Calculated properties

ZrPtSe2Te2 (space group P-3m1, no. 164) by r2SCAN+D3(BJ) → volume of the unit cell (6 atoms) 157.3 Å³
InGaS2 (space group R3m, no. 160) by PBE+D3(BJ) → volume of the conventional unit cell (hexagonal axes) 283.8 Å³, number of formula units Z 3
ZnGePAs (space group R3m, no. 160) by DFT (PBE) → cell volume (hexagonal axes, 12 atoms) 267.1 Å³
Na2Ga2Se3Te (space group P3m1, no. 156) by r2SCAN+D3(BJ) → conventional cell volume 449.9 Å³, number of atoms in the cell 16
Sn2GeSiO8 (space group I-4) by DFT (PBEsol) → unit cell volume 241.8 Å³, number of atoms in the cell 24, volume per atom 10.08 Å³
Mn3Cu3Sn2 (space group P4mm) by PET-OMat-S (machine-learned potential) → unit cell volume 116.7 Å³, number of atoms in the cell 8
Ti2Ni2IrPtAl2 (space group P-4m2) by r2SCAN meta-GGA → unit cell volume (Z = 1) 109.8 Å³
zinc-blende GaAs by WC → cell volume V (8 atoms) 185.0 Å³, volume per atom 23.13 Å³